G₀W₀@HSE06 with spin-orbit coupling run on CaB6 (calcium boride) [Pm-3m, #221] finished: E_inv (G0W0, negative for inverted bands) = 0.86 eV, G0W0 class margin = 0.86 eV